According to r2SCAN with HSE06 band edges, an interstitial hydrogen atom in SrMgF4 in Cmc21, orthorhombic has a (+/−) CTL above the VBM of 6.30 eV and a (+/−) CTL below the CBM of 2.83 eV.
At the r²SCAN level, YSc2In3 in P4/mmm shows an Y 4d orbital occupancy per atom of 2.2, an yttrium 4d band centre (filled states only, Fermi level at zero) of -2.02 eV, a Sc 3d orbital occupancy per atom of 1.9, a scandium 3d band centre (filled states only, Fermi level at zero) of -1.72 eV, an In 5s orbital occupancy per atom of 1.2 and an indium 5s band centre (filled states only, Fermi level at zero) of -6.10 eV.
At the r²SCAN level, Rb2Zr(IO3)6 in R-3, rhombohedral shows a stiffness matrix element C15 of 7.0 GPa.
According to HSEsol, Mn substituting for Ti in Ti2VAu in P42/mmc (1 in 16) has a spin polarization near EF of 8.36 % and a highest spin magnetic moment among all atomic sites of 3.729 μB.
According to TASK, KAg3ZrSe4 in P-43m, cubic has a harmonic average of the effective mass of holes over crystal directions of 0.804 m₀.
According to r²SCAN, Sr2Pt4AlSi3 in P-4m2, tetragonal has a stiffness matrix element C11 of 177 GPa, a stiffness matrix element C12 of 71.4 GPa, a stiffness matrix element C13 of 112 GPa, a stiffness matrix element C33 of 170 GPa, a stiffness matrix element C44 of 61.5 GPa and a stiffness matrix element C66 of 14.9 GPa.
Experiment gives ZnTe (F-43m) a defect level above the valence band of 60.5 meV (for Li, acceptor). At the HSE06 level, a substitutional lithium impurity at the zinc site in wurtzite ZnTe shows a (0/−) CTL above the VBM of 0.09 eV and a (0/−) CTL below the CBM of 2.26 eV.
At the r²SCAN level, the (112) face of VCoP in Pnma, orthorhombic shows a vacuum work function of 4.49 eV.